Calculated properties

* CsC2N3 (space group P1): r²SCAN+rVV10 volume of the unit cell 218.8 Å³, number of formula units Z 2
* orthorhombic MgSb2 (space group Immm, #71): PBEsol volume of the unit cell 306.9 Å³, number of formula units Z 4
* BaIrRhB2 (space group I-4m2): SevenNet-l3i5 (machine-learned potential) volume of the unit cell (Z = 2) 180.2 Å³
* HoNiC (space group P42/mmc): r2SCAN volume of the unit cell 88.68 Å³, number of atoms in the cell 6, volume per atom 14.78 Å³
* orthorhombic Zr2AuCu (space group Pmm2, #25): PET-OMat-S (machine-learned potential) volume of the unit cell (Z = 1) 74.64 Å³
* CaMg2CdSe4 (space group Fmmm): PBEsol (remark: doubtful: it relaxed to a cell whose proportions differ from the given one's by over 8%) volume of the unit cell (Z = 4) 713.6 Å³
* Sn (space group P42/ncm): r2SCAN volume of the unit cell 435.5 Å³, number of atoms in the cell 12
* orthorhombic Hf2OF5 (space group Immm, #71): r2SCAN volume of the unit cell (Z = 2) 270.8 Å³
* ScAlN2 (space group Pmc21): r2SCAN volume of the unit cell (8 atoms) 97.12 Å³
* hexagonal Sc2O3 (space group P63/mmc, #194): MACE-MPA-0 (machine-learned potential) volume of the unit cell (Z = 2) 125.5 Å³
* In3GaPSb3 (space group R3m): HSEsol volume of the unit cell (hexagonal axes) 723.4 Å³, number of formula units Z 3, volume per atom 30.14 Å³
* trigonal LiPtGaCl6 (space group P-31c, #163): r2SCAN volume of the unit cell (Z = 2) 361.7 Å³, volume per atom 20.09 Å³
* tetragonal RbNiF4 (space group P4/mmm, #123): r²SCAN+U volume of the unit cell 87.78 Å³, number of formula units Z 1
* Li2GeWO6 (space group R3): PBEsol volume of the unit cell (hexagonal axes) 284.4 Å³, number of atoms in the cell 30, volume per atom 9.480 Å³
* CdI2-type CoO2: vdW-DF-cx volume of the unit cell (Z = 1) 27.73 Å³, volume per atom 9.243 Å³
* monoclinic LiYbW2O8 (space group P2/c, #13): PBE+D3 volume of the unit cell 290.6 Å³, number of formula units Z 2
* tetragonal SrEuCu2S2F2 (space group P4mm, #99): r2SCAN volume of the unit cell 132.4 Å³, number of atoms in the cell 8
* orthorhombic In2SnGeP4 (space group Fmm2, #42): r2SCAN volume of the unit cell 771.2 Å³, number of formula units Z 4
* GaZrS3 (space group R3m): r²SCAN+rVV10 volume of the unit cell (hexagonal axes) 669.3 Å³, number of atoms in the cell 30, volume per atom 22.31 Å³
* rhombohedral Lu4S (space group R-3m, #166): MS1 volume of the unit cell (hexagonal axes, 15 atoms) 387.0 Å³, volume per atom 25.80 Å³
* tetragonal Tl2CaP4O12 (space group I-4, #82): r2SCAN volume of the unit cell (Z = 2) 562.8 Å³
* Hf2TaNbN2 (space group P4mm): SG4 volume of the unit cell 82.67 Å³, number of formula units Z 1
* 2H-SiGe: LDA volume of the unit cell 82.27 Å³, number of formula units Z 2
* Ag2GaAlO4 (space group I-4): GAM volume of the unit cell (16 atoms) 225.2 Å³